DFT results

Formula & Space group & Case & Method & Cleavage energy [J/m2] \\
\hline
MoSSe & Pnnm & 2D form, 2 ML & r2SCAN+D3(BJ) & 0.5 \\
W2Se3Te & P2/m & sheet, 2 layers & PET-OMAD-S+D3(BJ) (machine-learned potential) & 1.0 \\